Computed values

* GeOs2P2S [No. 6]: hybrid DFT (HSE06) unit cell volume 90.78 Å³, number of formula units Z 1
* Au2BaS4Sn [No. 23]: HSEsol volume of the conventional unit cell (Z = 2) 412.0 Å³, volume per atom 25.75 Å³
* Hf4Se8Te2Ti [No. 156]: r²SCAN+rVV10 unit cell volume 385.5 Å³, number of formula units Z 1, volume per atom 25.70 Å³
* LiBeGa3As4 [I222]: DFT (r2SCAN) conventional cell volume (Z = 2) 355.5 Å³
* BeZn4SSe4 [R3m]: r²SCAN+SOC unit cell volume (hexagonal axes, 30 atoms) 629.7 Å³, volume per atom 20.99 Å³
* Fe3CoN4 [P-43m]: DFT (PBEsol) cell volume V 73.46 Å³, number of atoms in the cell 8
* Al2TiW5 [No. 115]: DFT (PBEsol) volume of the unit cell 121.7 Å³, number of atoms in the cell 8, volume per atom 15.21 Å³
* CoO4V [No. 65]: CHGNet 0.3.0 (machine-learned potential) conventional cell volume (12 atoms) 116.6 Å³, volume per atom 9.718 Å³
* C6Hf2Ta3V [No. 164]: MS1 unit-cell volume (12 atoms) 133.1 Å³
* BaPb3 [No. 221]: MACE-MPA-0 (machine-learned potential) unit cell volume (4 atoms) 137.6 Å³
* NiCu3 [Pmm2]: PET-OMat-S (machine-learned potential) conventional cell volume 45.97 Å³, number of atoms in the cell 4
* S4SnTi [No. 17]: DFT (r2SCAN) volume of the unit cell 325.5 Å³, number of atoms in the cell 12